According to r2SCAN, Ce2PrTbN4 (P2/m) has a net magnetization M excluding the 4f moments of praseodymium and terbium of 0.00 μB per formula unit.